First-principles data

Q: What does strained cells' stresses (r2SCAN+rVV10) give for tetragonal BeSiSb2 [I-42d, tetragonal]?
A: The longitudinal modulus, as AMSET was given it is 124 GPa.